DFT results

With HSE06, we obtain for InIr2Zr (I4/mmm, no. 139) a near-Fermi-level density of states (DOS, window half-width ≈ 0.2 eV) of 0.199 states/eV per atom and a mean magnitude of the group velocity on the Fermi surface of 9.911 10⁵ m/s.
Calculations on HfSnS2Se2 (Cm) (-3% uniaxial strain along [001]) with rVV10 yield a near-Fermi-level density of states (DOS, window half-width ≈ 0.2 eV) of 0.234 states/eV per atom, a total energy per atom referenced to zero strain of 4.845 meV per atom and a longitudinal stress in uniaxial tension (+) or compression (−) of -2.082 GPa.
With LDA, we obtain for CrIr7 (Fm-3m, no. 225) (-1.5% biaxial strain in the (111) plane) a near-Fermi-level density of states (DOS, window half-width ≈ 0.2 eV) of 0.842 states/eV per atom, a DOS spin polarization near E_F of 12.59 %, a maximum spin magnetic moment on a single atom of 1.068 Bohr magnetons, a magneto-crystalline anisotropy energy (MAE) per volume (positive values favour an easy axis) of 0.110 MJ/m³, a μ_orb of the most magnetic element of 0.034 Bohr magnetons and a total energy per atom referenced to zero strain of 17.55 meV per atom.
With WC, we obtain for Ag3In2PdZr2 (P-4m2, no. 115) a near-Fermi-level density of states (DOS, window half-width ≈ 0.2 eV) of 0.280 states/eV per atom.